Li3LaY2Te6 (C2/m) was studied in HSE06, where its theoretical band-gap energy equals 1.58 eV.

V4W5Mo (P4/mmm) was studied in r2SCAN, where its volume-normalized absorption cross section of a small nanosphere in water (400–700 nm) equals 11 μm²/μm³ and its volume-normalized absorption cross section of a small nanosphere in water (700–1350 nm) equals 4.3 μm²/μm³.

Within r2SCAN, a random mixed crystal of Mn<sub>0.75</sub>Co<sub>0.25</sub>Sn<sub>2</sub> (I4/mcm, no. 140) is found to have a mixing energy of 4.1 meV per atom, an enthalpic interaction parameter of 0.065 eV per shared site, a net spin magnetic moment per atom of 0.00 μB/atom, a crystal density of 7.95 g/cm^3 and a V/V<sub>Vegard</sub> − 1 of 0.6 %.

rhombohedral Mg1 Y3 Zn8 (R3m, no. 160) was studied in r2SCAN, where its imaginary part of the interband dielectric function at 3 eV equals 8.6 and its imaginary part of the interband dielectric function at 5 eV equals 7.8.